Ti2ZrHf3N6 (P4/mmm) / r²SCAN / volume of the unit cell (Z = 1): 132.9 Å³
Mn2Cu2Eu3Ba2O12 (I4/mmm) / r²SCAN+U / volume of the unit cell (42 atoms): 530.0 Å³ / volume per atom: 12.62 Å³
Zr6AlSi (Pm-3) / r²SCAN / unit cell volume (8 atoms): 165.6 Å³
palladium monosilicide (PdSi) (P4/nmm) / PET-OMat-S (machine-learned potential) / cell volume (Z = 2): 57.75 Å³ / volume per atom: 14.44 Å³
Li2(NH3)CN2 (P1) / r²SCAN+D4 / unit cell volume: 95.76 Å³ / number of atoms in the cell: 9 / volume per atom: 10.64 Å³
Pb4MgSe2Te3 (R3m) / r²SCAN / unit cell volume (hexagonal axes, 30 atoms): 1216 Å³
GaAl6N7 (R3m) / GGA-PBEsol / cell volume (hexagonal axes): 445.6 Å³ / number of formula units Z: 3
Ca3SrSe8 (P2) / r²SCAN / volume of the unit cell: 321.5 Å³ / number of formula units Z: 1 / volume per atom: 26.79 Å³
CuCrSe2 (R3m) / PET-OMat-S (machine-learned potential) / conventional cell volume (hexagonal axes, 12 atoms): 231.7 Å³ / volume per atom: 19.31 Å³
AlNb3C2 (P63/mmc) / GGA-PBEsol / unit cell volume: 158.3 Å³ / number of formula units Z: 2
NbGaSr2O6 (C2/m) / r²SCAN+rVV10 / unit cell volume: 243.2 Å³ / number of formula units Z: 2
AlWN2 (P3m1) / PET-MAD-S 1.6 (machine-learned potential) / unit cell volume: 151.8 Å³ / number of formula units Z: 4
Cs2VOF5 (I4mm) / r²SCAN / unit-cell volume (Z = 2): 362.5 Å³ / volume per atom: 20.14 Å³
Ga2Ag2S3Se (R3m) / r²SCAN+D3(BJ) / cell volume V (hexagonal axes): 565.1 Å³ / number of atoms in the cell: 24 / volume per atom: 23.55 Å³
RhLa3Te3 (I4132) / r²SCAN+rVV10 / volume of the conventional unit cell (56 atoms): 1948 Å³
Ni2Y2GeSi (P-6m2) / PET-OMat-S (machine-learned potential) / volume of the conventional unit cell: 109.1 Å³ / number of atoms in the cell: 6
RePb2O4F3 (Cc) / r²SCAN+rVV10 / cell volume V: 596.0 Å³ / number of atoms in the cell: 40 / volume per atom: 14.90 Å³
Ba3BN3 (P4/mmm) / WC / conventional cell volume (7 atoms): 144.3 Å³
Pb2HgSn3S6 (P-31m) / r²SCAN / cell volume (Z = 1): 299.0 Å³
A15 SnV3 / PET-OMAD-S (machine-learned potential) / unit cell volume (8 atoms): 117.5 Å³
Al3GaIn2As6 (P3m1) / GGA-PBE / volume of the unit cell: 305.4 Å³ / number of atoms in the cell: 12
Ta2WAu (P4/nmm) / r²SCAN / cell volume V (8 atoms): 137.3 Å³
Al3RuZr2 (R-3m) / GGA-PBEsol / unit cell volume (hexagonal axes): 302.0 Å³ / number of formula units Z: 3
Al2LaMg (P4/mmm) / GGA-PBEsol / unit cell volume: 92.10 Å³ / number of atoms in the cell: 4